Calculated properties

PBEsol gives ZrSiC2 in No. 186 a volume of the conventional unit cell of 211.1 Å³ and a number of formula units Z of 4. PET-MAD-S 1.6 (machine-learned potential) gives Zr8Au in No. 139 (remark: doubtful: it relaxed to a cell whose proportions differ from the given one's by over 8%) a volume of the conventional unit cell (Z = 2) of 398.7 Å³.